DFT results

melt-quenched amorphous In15As45Se40 (at.%) by r2SCAN+rVV10 (remark: a learned potential made the glass) → harmonic heat capacity (100 K) 0.213 J/(g K), harmonic heat capacity (150 K) 0.254 J/(g K), harmonic heat capacity (200 K) 0.273 J/(g K), harmonic heat capacity (250 K) 0.283 J/(g K), harmonic heat capacity (300 K) 0.288 J/(g K), harmonic heat capacity (400 K) 0.294 J/(g K)
melt-quenched amorphous Ge40Sb14Te46 (at.%) by r2SCAN+rVV10 (remark: a learned potential made the glass) → harmonic heat capacity (500 K) 0.235 J/(g K), harmonic heat capacity (600 K) 0.236 J/(g K)
melt-quenched amorphous N50Si50 (2.854 g/cm3) by r2SCAN+rVV10 (remark: a learned potential made the glass) → harmonic heat capacity (500 K) 0.948 J/(g K), harmonic heat capacity (600 K) 1.01 J/(g K)
melt-quenched amorphous O57.14Al28.57Mg14.29 by r2SCAN+rVV10 (remark: a learned potential made the glass) → harmonic heat capacity (500 K) 1.04 J/(g K), harmonic heat capacity (600 K) 1.09 J/(g K)
melt-quenched amorphous (Al2O3)0.198(SiO2)0.371(HfO2)0.287(MgO)0.144 by r2SCAN+rVV10 (remark: a learned potential made the glass) → harmonic heat capacity (500 K) 0.621 J/(g K), harmonic heat capacity (600 K) 0.653 J/(g K)
melt-quenched amorphous Ge35As31Te34 (at.%) by r2SCAN+rVV10 (remark: a learned potential made the glass) → harmonic heat capacity (100 K) 0.198 J/(g K), harmonic heat capacity (150 K) 0.232 J/(g K), harmonic heat capacity (200 K) 0.247 J/(g K), harmonic heat capacity (250 K) 0.255 J/(g K), harmonic heat capacity (300 K) 0.260 J/(g K), harmonic heat capacity (400 K) 0.265 J/(g K)
melt-quenched amorphous (Al2O3)0.45(B2O3)0.217(SiO2)0.333 by r2SCAN+rVV10 (remark: a learned potential made the glass) → harmonic heat capacity (500 K) 1.05 J/(g K), harmonic heat capacity (600 K) 1.12 J/(g K)
melt-quenched amorphous (Al2O3)0.52(P2O5)0.27(B2O3)0.21 by r2SCAN+rVV10 (remark: a learned potential made the glass) → harmonic heat capacity (500 K) 1.02 J/(g K), harmonic heat capacity (600 K) 1.09 J/(g K)